compound	space group	theory	calculated VBM–CBM gap [eV]
sodium calcium scandium chloride (NaCa2ScCl8)	P2/m	HSE06	5.36
Cd3Mg2Se3Te3Zn	Cm	HISS	1.87